Computed values

- KNa2SbSeS3 in Cm: PBEsol (remark: without LO-TO splitting) highest-frequency Γ mode without LO–TO splitting 369 cm-1
- WAl4 in Cm: r2SCAN volume 16 Å3/atom
- YMgAl4 in F-43m: HISS density of states within about 0.2 eV of the Fermi energy 0.488 states/eV per atom
- LiAgC2 in P-6m2, (11-20) face, slab thickness = 3.8 Å: r2SCAN mean nearest-neighbour (NN) spacing 1.667 Å, distance between the top and bottom atomic planes of the slab 2.500 Å, shortest interatomic distance d_min 1.242 Å
- Pd6S in P-31c: r2SCAN worst-axis ρ_0λ 17.0 ×10⁻¹⁶ Ω m²
- Ba2ZnGe in P21/m: r2SCAN ε_2^inter(3 eV) 9.1, ε_2^inter(5 eV) 4.8
- Sc13Hf3 in Amm2: r2SCAN number of interstitial electrons per formula unit 0.51
- NbPt3Al2 in P4/mmm, (101) face, slab thickness = 5.5 Å: PBEsol surface energy per unit area 1.8 J m-2
- Pb2Mo(PO4)(P2O7) in P21/c: r²SCAN+U average QTAIM atomic volume of Pb 21.9 Å^3, average QTAIM atomic volume of Mo 12.6 Å^3, average QTAIM atomic volume of P 2.8 Å^3, average QTAIM atomic volume of O 15.1 Å^3
- ordered ZnSn0.5Si0.5As2 in I-4, element: Sn: r²SCAN+rVV10, calibrated ¹¹⁹Sn Mössbauer isomer shift 1.80 mm/s
- V3W4Mo4 in C2/m: r2SCAN elastic modulus c44 133 GPa, elastic modulus c55 137 GPa, elastic modulus c66 117 GPa, elastic modulus c15 20.3 GPa, elastic modulus c25 -26.1 GPa, elastic modulus c35 6.3 GPa
- tetragonal Y2BiO2(001) covered by hexagonal TaSi2(10-11), fit 2: r²SCAN+rVV10 work of interfacial separation 2.57 J m-2, shortest distance across the interface 2.89 Å, contact potential difference 0.954 eV
- BaRh2Cu3 in P6/mmm: SevenNet-0 (machine-learned potential) heat of formation -0.1 eV per atom
- Yb3Zn11 in Immm: r2SCAN elastic modulus c11 143 GPa, elastic modulus c12 61.4 GPa, elastic modulus c13 26.0 GPa, elastic modulus c22 100 GPa, elastic modulus c23 52.6 GPa, elastic modulus c33 132 GPa
- ordered CuIn0.75Al0.25Se2 in P1, electrons: r²SCAN + spin-orbit coupling (remark: The undoped crystal's own electrons and holes change the coefficient by 10 μV/K or more up to 10¹⁸ per cm³ at 600 K and up to 10¹⁹ at 900 K, and the second set's often at heavier doping and lower temperature too. Those values hang on the gap, and on giving electrons and holes the same relaxation time. r2SCAN usually makes a gap too narrow. HSE06 gives these bands a gap of 1.01 eV) Seebeck coefficient α for a doping density of 1e+18/cm³ at 900 K -149 μV/K, Seebeck coefficient α for a doping density of 1e+19/cm³ at 900 K -142 μV/K
- Y11Au4In9 in Cmmm: r2SCAN Y 4d partial density of states at the Fermi level per eV per Y atom 0.71, Au 5d partial density of states at the Fermi level per eV per Au atom 0.070, In 5s partial density of states at the Fermi level per eV per In atom 0.032, In 5p partial density of states at the Fermi level per eV per In atom 0.29
- CaFeCuC in P4/nmm: r2SCAN unscreened free-electron (Drude) plasma energy 2.68 eV, lowest bare plasma energy over all polarisations 1.32 eV, lowest bulk plasmon energy 11.70 eV, plasmonic quality factor −ε_1/ε_2 at 633 nm 0.22, solar absorptance of an opaque sample 47 %, VLT (10 nm film) 37 %
- trigonal SrZn2As2(10-11) covered by tetragonal SrWO4(101): r²SCAN+rVV10 work of interfacial separation 0.54 J m-2, shortest distance across the interface 2.19 Å, dipole-induced potential shift at the interface -1.91 eV
- beta-MoSi2 in P6222: HSE06 + spin-orbit coupling intrinsic electron or hole concentration at 300 K 7.1e+14 cm^-3, intrinsic electron or hole concentration at 600 K 4e+17 cm^-3, intrinsic electron or hole concentration at 900 K 4.8e+18 cm^-3
- YP3O9 in P21/m: r2SCAN convex hull distance ΔE_hull 0.0 meV per atom, cohesive energy 5.80 eV per atom, crystallographic density D_x 2.88 g cm⁻³
- Zn4AsPN6 in Cm: PBEsol theoretical E_g^dir 2.398 eV
- La2PdZn3Al4 in P-4m2: r2SCAN shear modulus μ 44.8 GPa, modulus of elasticity in tension 114 GPa, ν 0.27, crystallographic density D_x 5.75 g cm⁻³, inverse volume compressibility 82.9 GPa, Ranganathan–Ostoja-Starzewski anisotropy index 0.35
- Ca3Ga3Al in C2/m, (20-1) surface: r2SCAN surface energy per unit area 0.6 J m-2
- Zr2InN0.25C0.75 in P63/mmc, random alloy: r2SCAN avg. NN spacing (Zr–N) 2.28 Å, avg. NN spacing (Zr–C) 2.30 Å